magnesium tin oxide Mg2SnO4 (P4122, #91), electron transport; r2SCAN + SOC; Seebeck coefficient at 900 K (doping 1e+18 per cm³) -502 μV/K; Seebeck coefficient at 900 K (doping 1e+19 per cm³) -306 μV/K; Seebeck coefficient at 900 K (doping 1e+20 per cm³) -132 μV/K
Zr-Rh-In compound ZrRhIn2 (I4/mmm, #139); DFT (r2SCAN); elastic constant (C11) 165 GPa; elastic constant (C12) 81.0 GPa; elastic constant (C13) 89.1 GPa; elastic constant (C33) 161 GPa; elastic constant (C44) 57.9 GPa; elastic constant (C66) 62.2 GPa
calcium iron titanium oxide CaFe3Ti4O12 (Im-3, #204); r2SCAN+U; shear modulus 113 GPa; Young's modulus 288 GPa
Mg2SnGeN4 (Pmn21, #31); DFT (r2SCAN); electron Frohlich coupling 0.493; electron polaron binding 43 meV; electron polaron mass 0.22 m_e; hole Frohlich coupling 1.75; hole polaron binding 155 meV; hole polaron mass 3.1 m_e
Zr(0001)/Sc2C(0001) stack; r2SCAN+rVV10; work of separation 3.07 J/m²; shortest distance across 3.39 Å; contact potential 0.106 eV
nickel rhodium telluride NiRh2Te2 (Ibam, #72); DFT (r2SCAN); colour CIELAB (L*) 80; colour CIELAB (a*) 0.00; colour CIELAB (b*) 0.00; colour CIELAB (C*) 0.00
ZnScF5 (C2/c); DFT (r2SCAN); field gradient Vzz (Zn) -7.14 ×10²¹ V/m²; field gradient's asymmetry (Zn) 0.06; quadrupole coupling size (Zn) 21.1 MHz; highest NQR line (Zn) 6.31 MHz; field gradient Vzz (Sc) 3.33 ×10²¹ V/m²; field gradient's asymmetry (Sc) 0.60
high-temperature clinoenstatite (MgSiO3) (C2/c, #15), Mg vacancy, 4e (0, 0.74, 0.25); r2SCAN with HSE06 band edges; emission width at 300 K (electron capture at charge -1) 0.86 eV
L12 VCo3, (110) surface, VCo-terminated, with 2 Co beneath and, on the other side, terminated by 2 Co, with VCo beneath; DFT (r2SCAN); mean surface energy 2.83 J/m²; mean tensile surface stress averaged over directions 0.6 N/m
barium yttrium palladium oxide Ba3YPd2O9 (P63/mmc, #194); DFT (r2SCAN); states at the Fermi level per eV per atom of its element (Ba 5d) 0.081; states at the Fermi level per eV per atom of its element (Y 4d) 0.027; states at the Fermi level per eV per atom of its element (Pd 4d) 1.03; states at the Fermi level per eV per atom of its element (O 2p) 0.51
SnO (Pmn21); r2SCAN + SOC; undoped Seebeck coefficient (a, 900 K) -952 μV/K; undoped Seebeck coefficient (b, 900 K) 58 μV/K; undoped Seebeck coefficient (c, 900 K) 77 μV/K
CsCl-type CoSi (Pm-3m), -1% uniaxial strain along [111]; DFT (r2SCAN); density of states within about 0.2 eV of the Fermi level 0.466 states/eV per atom; mean Fermi velocity 2.718 10⁵ m/s; spin polarisation near the Fermi level -62.03 %; largest spin moment on one atom 0.970 μB; energy relative to the unstrained cell -0.505 meV/atom; uniaxial stress, positive in tension -2.845 GPa
LiSbS2 (Pnma, #62); M06-SX; onset of strong absorption (10 per μm) 3.058 eV; reflectance at 589 nm 24.36 %; refractive index at 589 nm 2.949; extinction coefficient at 589 nm 0.000; refractive index at 193 nm 1.540; extinction coefficient at 193 nm 2.043
Hf-Ti-Zn compound HfTiZn3 (Cmcm, #63); DFT (r2SCAN); mean Bader basin volume (Hf) 15.4 Å³; mean Bader basin volume (Ti) 13.3 Å³; mean Bader basin volume (Zn) 17.5 Å³
yttrium iron chloride Y7FeCl12 (R-3, #148); r2SCAN+rVV10; largest spin moment within a sphere 0.45 μB
platinum copper boride Pt9Cu3B5 (P-62m, #189); DFT (r2SCAN); states at the Fermi level per eV per atom of its element (Pt 5d) 0.18; states at the Fermi level per eV per atom of its element (Cu 3d) 0.10; states at the Fermi level per eV per atom of its element (B 2p) 0.13